Task: estimate the MACE-MPA-0 (machine-learned potential) result for IrAl$_3$ [P4$_2$/mnm].
Answer: unit-cell volume 279.3 Å³, number of formula units Z 4 and volume per atom 17.45 Å³

Q: What does r2SCAN+U give for AgCdMo$_2$F$_{16}$ [P$\bar{1}$]?
A: The unit-cell volume (Z = 1) is 317.6 Å³.

Task: estimate the r2SCAN meta-GGA result for rock-salt vanadium(II) oxide.
Answer: unit-cell volume (8 atoms) 77.92 Å³ and volume per atom 9.740 Å³

Q: What does r2SCAN meta-GGA give for Y$_2$SiSe [R$\bar{3}$m]?
A: The unit-cell volume (hexagonal axes, Z = 3) is 298.9 Å³ and the volume per atom is 24.91 Å³.

Task: estimate the HSE06 hybrid DFT result for Sc$_7$P$_3$ [P6$_3$mc].
Answer: unit-cell volume 395.7 Å³ and number of atoms in the cell 20

Q: What does r2SCAN meta-GGA give for TaMnGe [P$\bar{6}$2m]?
A: The unit-cell volume is 134.8 Å³ and the number of formula units Z is 3.

Q: What does r2SCAN meta-GGA give for Ca$_2$Ir$_4$PtB$_4$ [Fmmm]?
A: The unit-cell volume is 614.2 Å³ and the number of formula units Z is 4.

Task: estimate the r2SCAN meta-GGA result for PtTe [P4$_2$/m].
Answer: unit-cell volume 385.1 Å³ and number of formula units Z 8

Task: estimate the CHGNet 0.3.0 (machine-learned potential) result for rock-salt InN [Fm-3m].
Answer: unit-cell volume 105.6 Å³ and number of formula units Z 4

Q: What does BLYP give for fluorite-type tin(IV) oxide?
A: The unit-cell volume (Z = 4) is 140.5 Å³.

Task: estimate the r2SCAN meta-GGA result for Fe$_7$Ga [Im$\bar{3}$m].
Answer: unit-cell volume 190.6 Å³ and number of formula units Z 2

Q: What does r2SCAN meta-GGA give for K$_3$Rb$_2$AuO$_2$Te [P$\bar{4}$m2]?
A: The unit-cell volume is 283.8 Å³ and the number of formula units Z is 1.

Q: What does PET-MAD-S 1.6 (machine-learned potential) give for ordered Cd$_{0.5}$Hg$_{0.5}$Te [P3m1]?
A: The unit-cell volume (4 atoms) is 141.7 Å³.

Q: What does r2SCAN+rVV10 give for LaAgCdAs$_2$ [P3m1]?
A: The unit-cell volume is 119.8 Å³ and the number of atoms in the cell is 5.

Q: What does DFT (PBEsol) give for Th$_3$Co$_3$Sn$_2$Pb [Amm2]?
A: The unit-cell volume is 372.7 Å³ and the number of formula units Z is 2.

Task: estimate the AM05 result for bismuth scandium oxide (BiScO$_3$) [R3c].
Answer: unit-cell volume (hexagonal axes) 409.1 Å³ and number of atoms in the cell 30

Q: What does r2SCAN meta-GGA give for Ti2WP2 [P4/mbm]?
A: The unit-cell volume is 140.7 Å³, the number of atoms in the cell is 10 and the volume per atom is 14.07 Å³.

Q: What does DFT (PBEsol) give for Pt$_4$Si [P4/nmm]?
A: The unit-cell volume is 151.3 Å³ and the number of formula units Z is 2.

Q: What does r2SCAN+U give for holmium copper manganese oxide (HoCu3Mn4O12) [Im-3]?
A: The unit-cell volume is 380.8 Å³ and the number of formula units Z is 2.

Q: What does PBE+D3(BJ) give for AlB$_2$N$_3$ [P3m1]?
A: The unit-cell volume (12 atoms) is 122.4 Å³.

Task: estimate the r2SCAN+D3(BJ) result for CsRb$_2$AuF$_4$ [Imm2].
Answer: unit-cell volume 344.2 Å³ and number of atoms in the cell 16

Q: What does DFT-LDA give for ZnInAl [P4mm]?
A: The unit-cell volume (3 atoms) is 57.10 Å³.

Q: What does r2SCAN meta-GGA give for KReClF$_5$ [I4mm]?
A: The unit-cell volume (16 atoms) is 398.2 Å³ and the volume per atom is 24.89 Å³.

Q: What does DFT (PBE) give for PrLaCo$_4$P$_4$ [P4/mmm]?
A: The unit-cell volume is 157.7 Å³ and the number of formula units Z is 1.

Q: What does HSE06 hybrid DFT give for AgCuSb [P4/nmm]?
A: The unit-cell volume is 113.8 Å³ and the number of atoms in the cell is 6.

Q: What does SevenNet-l3i5 (machine-learned potential) give for Pb2SnTiO6 [Fm-3m]?
A: The unit-cell volume is 532.4 Å³ and the number of atoms in the cell is 40.

Q: What does Stillinger-Weber (force field) give for 15R-ZnS [R3m]?
A: The unit-cell volume (hexagonal axes) is 592.2 Å³, the number of formula units Z is 15 and the volume per atom is 19.74 Å³.

Q: What does vdW-DF-cx give for Nb$_3$MoS$_8$ [P$\bar{6}$m2]?
A: The unit-cell volume (12 atoms) is 225.8 Å³.

Task: estimate the SevenNet-l3i5 (machine-learned potential) result for MgZnSc$_3$AlO$_8$ [R3m].
Answer: unit-cell volume (hexagonal axes) 487.7 Å³, number of formula units Z 3 and volume per atom 11.61 Å³

Q: What does r2SCAN meta-GGA give for Pb$_2$SSe [R$\bar{3}$m]?
A: The unit-cell volume (hexagonal axes) is 333.6 Å³ and the number of formula units Z is 3.

Q: What does r2SCAN meta-GGA give for 12R-Ba$_4$ZrRu$_3$O$_{12}$?
A: The unit-cell volume (hexagonal axes, 60 atoms) is 842.4 Å³.

Task: estimate the r2SCAN meta-GGA result for ordered ScP$_{0.5}$As$_{0.5}$ [P6$_3$/mmc].
Answer: unit-cell volume (8 atoms) 160.0 Å³